## K4LaNp3S8 [R-3m, No. 166]
r2SCAN+rVV10 results
nearest neighbours (Np–S): 2.84 Å
nearest neighbours (La–S): 2.89 Å
nearest neighbours (K–S): 3.17 Å

## Li2Sn2S3 [C2/m]
r²SCAN results
nearest neighbours (Li–S): 2.37 Å
nearest neighbours (Sn–S): 2.59 Å